Computed values

Crystal	Space group	System	Theory	Remark	Result
TiSi<sub>2</sub> (010) [Fddd]/tetragonal ZnSnAs<sub>2</sub> (110)	-	-	r²SCAN+rVV10	this method failed a lab check: work of separation	work of separation 1.45 J/m²
Sr<sub>2</sub>TaN<sub>3</sub>	C2/c	vanadium-for-tantalum substitution, growth conditions most conducive to defect formation	r²SCAN with HSE06 band edges	further charges may be stable	formation energy with Fermi level in mid gap 0.24 eV
C<sub>17</sub>H<sub>14</sub>N<sub>4</sub>S	P2<sub>1</sub>	-	r²SCAN+rVV10	-	distance to the next valence band 0.11 eV
ScCu<sub>2</sub>Zn<sub>9</sub>	I4<sub>1</sub>/amd	-	r2SCAN	-	volume 14.3 Å³/atom